{"compound": "Cs2CaVF6", "space_group": "No. 225", "method": "r2SCAN", "unit cell volume (40 atoms) [Å³]": 674.8, "volume per atom [Å³]": 16.87}
{"compound": "Ca3W2O9", "space_group": "R-3m", "method": "SOGGA", "unit cell volume (hexagonal axes) [Å³]": 497.5, "number of atoms in the cell": 42}